Computed values

* YCo2Ga (R-3m): r²SCAN conventional cell volume (hexagonal axes) 216.1 Å³, number of formula units Z 3
* CsNaPdI2Br4 (I-4m2): GGA-PBEsol unit cell volume (Z = 2) 585.6 Å³
* ZrWO5 (P2_1/c): r²SCAN volume of the unit cell (28 atoms) 360.4 Å³
* ScHf2Rh3 (P4/mmm): TM volume of the unit cell (6 atoms) 101.1 Å³
* LiGaF4 (P-43m): rSCAN unit cell volume 73.19 Å³, number of formula units Z 1, volume per atom 12.20 Å³
* IrNiSi (P42/mmc): LDA unit cell volume 79.71 Å³, number of atoms in the cell 6, volume per atom 13.29 Å³
* Li6TlSn3 (P2_1/m): r²SCAN unit cell volume (20 atoms) 395.4 Å³
* ZrTiSiGe (Pmm2): SevenNet-0 (machine-learned potential) cell volume 136.4 Å³, number of formula units Z 2